CHGNet 0.3.0 (machine-learned potential) predicts that Ba2FeNbO6 (space group P4/mmm) has a cell volume of 140.2 Å³ and a number of atoms in the cell of 10.